- Au(100)/NiO(100) stack: r2SCAN+rVV10 with HSE06 band edges (remark: this method failed a lab check: a barrier's change between two metals on one substrate) n-type Schottky barrier height 2.59 eV, p-type Schottky barrier height 2.04 eV